Crystal; Space group; Method; ZT_max (p-type, T = 600 K, κ_ph scaled from 300 K)
Mg3CdSe4; P-43m; derived from AMSET without the carriers' screening of phonons (r2SCAN's bands fitted to HSE06's, with spin-orbit coupling), and from the phonons' Boltzmann equation (r2SCAN+rVV10); 0.111
orthorhombic ZnGeN2; Pna21; derived from AMSET without the carriers' screening of phonons (r2SCAN's bands fitted to HSE06's, with spin-orbit coupling), and from the phonons' Boltzmann equation (r2SCAN+rVV10); 0.0199